{"compound": "scheelite-type NbDyO₄", "system": "W dopant on a Nb site", "method": "DD-RSH-CAM", "remark": "4f levels left out", "transition level above valence band (+1/0) [eV]": 4.44, "transition level below conduction band (+1/0) [eV]": 2.18}
{"compound": "Ba₅Si₂N₆", "space_group": "No. 19", "system": "antisite N on the Si sublattice, site 4a at 0.19 0.38 0.15", "method": "HSE06", "transition level above valence band (+1/-1) [eV]": 1.30, "transition level below conduction band (+1/-1) [eV]": 1.17, "transition level above valence band (-1/-3) [eV]": 2.31, "transition level below conduction band (-1/-3) [eV]": 0.16}
{"compound": "Al₂BiSe₄", "space_group": "No. 126", "system": "vacant Se site", "method": "r2SCAN+rVV10 with HSE06 band edges", "transition level above valence band (+2/0) [eV]": 1.39, "transition level below conduction band (+2/0) [eV]": 1.63, "transition level above valence band (0/-2) [eV]": 1.77, "transition level below conduction band (0/-2) [eV]": 1.24, "transition level above valence band (-2/-3) [eV]": 2.43, "transition level below conduction band (-2/-3) [eV]": 0.59}
{"compound": "MgBa₂C₆O₆N₆", "space_group": "No. 148", "system": "antisite Ba on the Mg sublattice", "method": "r2SCAN with HSE06 band edges", "transition level above valence band (+1/0) [eV]": 0.71, "transition level below conduction band (+1/0) [eV]": 4.98}
{"compound": "SrO₂", "space_group": "No. 62", "system": "F dopant on an O site, site 4c at 0.37 0.25 0.57", "method": "HSE06", "remark": "further charges may be stable", "transition level above valence band (0/-1) [eV]": 0.81, "transition level below conduction band (0/-1) [eV]": 3.44}
{"compound": "KIO₄", "space_group": "No. 88", "system": "F dopant on an O site", "method": "HSE06", "transition level above valence band (+1/0) [eV]": 2.48, "transition level below conduction band (+1/0) [eV]": 1.96, "transition level above valence band (0/-1) [eV]": 2.62, "transition level below conduction band (0/-1) [eV]": 1.82}
{"compound": "PrLiO₂", "space_group": "No. 14", "system": "N dopant on an O site, site 4e at 0.41 0.24 0.98", "method": "r2SCAN with HSE06 band edges", "remark": "4f levels left out", "transition level above valence band (+3/+2) [eV]": 0.73, "transition level below conduction band (+3/+2) [eV]": 4.23, "transition level above valence band (+2/0) [eV]": 1.24, "transition level below conduction band (+2/0) [eV]": 3.72, "transition level above valence band (0/-1) [eV]": 2.02, "transition level below conduction band (0/-1) [eV]": 2.94}
{"compound": "ZrHfO₄", "space_group": "No. 7", "system": "La dopant on a Zr site complexed with a Sr dopant on a Hf site, an ordered alloy", "method": "HSE06", "remark": "the host may rearrange around La_Zr–Sr_Hf(+1)", "transition level above valence band (+1/0) [eV]": 0.61, "transition level below conduction band (+1/0) [eV]": 4.97}